Ca2PuTiN4 (P2/m) by r2SCAN → main component V_zz of the EFG tensor at Ti -4.06 ×10²¹ V/m², η_Q(Ti) 0.35, magnitude of the Ti quadrupole coupling constant 24.3 MHz, max. NQR freq. (Ti) 5.14 MHz